Calculated properties

formula  space group  case  functional  result
Cd2MgGe3As6  C2  -  r²SCAN  formation energy -0.16 eV/atom
GaScMgO4  Imma  N on the O site (N_O), 8i site at (0.24, 0.25, 0.0)  HSE06  transition level above valence band (+1/0) 1.31 eV; transition level below conduction band (+1/0) 3.47 eV; transition level above valence band (0/-1) 2.27 eV; transition level below conduction band (0/-1) 2.51 eV
C18H15ClN2  P-1  -  HSE06  calculated band gap 3.16 eV
CaScPt2Al  I-4m2  -  r²SCAN  shear modulus 27.8 GPa; Young's modulus 76.6 GPa; Poisson ratio 0.38; density 8.17 g/cm³; hydrostatic bulk modulus 101 GPa; universal anisotropy index 0.85